DFT results

* NiFe2As2Te4 (P21/c): r²SCAN+rVV10 unit-cell volume (18 atoms) 348.8 Å³
* AgNaCdSiS4 (I-4): HSE unit-cell volume 373.3 Å³, number of formula units Z 2